crystal  symmetry  system  functional  result
Nb3WCo8Al4  #221  -  PBEsol+DMFT  Sommerfeld parameter γ 106.77 mJ/(mol K²)
Ti4C2GeZn  #187  on the lattice of Ti4C2GeSn  PBEsol+DMFT  Sommerfeld parameter γ 8.920 mJ/(mol K²)
GdReB4  #55  -  r²SCAN  E_above_hull 0.0 meV per atom; cohesive energy of the solid 6.66 eV/atom; DOS at E_F 0.25 per eV per atom; γ_band 3.48 mJ/(mol K²); mass per unit volume 10.2 g cm⁻³; formation energy per atom including spin-orbit coupling -0.597 eV/atom
Ti2PdPtIn2  P-6m2  -  r²SCAN  E_above_hull 70 meV per atom; cohesive energy of the solid 4.57 eV/atom; DOS at E_F 0.50 per eV per atom; γ_band 7.08 mJ/(mol K²); mass per unit volume 9.96 g cm⁻³; formation energy per atom including spin-orbit coupling -0.579 eV/atom
Fe2Al2As2O9  #55  -  harmonic phonons (r²SCAN+U, with PBEsol+U's Born charges)  r2SCAN+U top-to-bottom frequency ratio of the first phonon gap (1 if gapless) 1.05; r2SCAN+U ZPE 75.7 meV per atom; vibrational entropy at 298 K (r2SCAN+U) 248 J/(mol K); vibrational heat capacity C_v at 298 K from r2SCAN+U harmonic phonons 268 J/(mol K)
Ba2UCd2As4  #12  -  r²SCAN+rVV10  E_above_hull 0.0 meV per atom; cohesive energy of the solid 3.82 eV/atom; DOS at E_F 0.21 per eV per atom; γ_band 4.32 mJ/(mol K²); mass per unit volume 6.92 g cm⁻³; formation energy per atom including spin-orbit coupling -1.008 eV/atom
Hf2CrMn  #225  -3% uniaxial strain along [111], other dimensions held  PBEsol+DMFT  Sommerfeld parameter γ 39.172 mJ/(mol K²)
Sc4RuAg2Ga  #166  -  PBEsol+DMFT  Sommerfeld parameter γ 12.312 mJ/(mol K²)
CaYIn  #156  -  r²SCAN  E_above_hull 36 meV per atom; cohesive energy of the solid 3.34 eV/atom; DOS at E_F 0.19 per eV per atom; γ_band 1.32 mJ/(mol K²); mass per unit volume 4.57 g cm⁻³
Cs2In3  #139  -  r²SCAN  E_above_hull 0.0 meV per atom; cohesive energy of the solid 2.02 eV/atom; DOS at E_F 0.03 per eV per atom; γ_band 0.35 mJ/(mol K²); mass per unit volume 4.97 g cm⁻³
Sc2AlB6  #191  -  r²SCAN  E_above_hull 62 meV per atom; cohesive energy of the solid 6.05 eV/atom; DOS at E_F 0.23 per eV per atom; γ_band 4.86 mJ/(mol K²); mass per unit volume 3.55 g cm⁻³
LaNi6Ga6  Immm  -  r²SCAN  E_above_hull 64 meV per atom; cohesive energy of the solid 4.18 eV/atom; DOS at E_F 0.53 per eV per atom; γ_band 16.1 mJ/(mol K²); mass per unit volume 8.36 g cm⁻³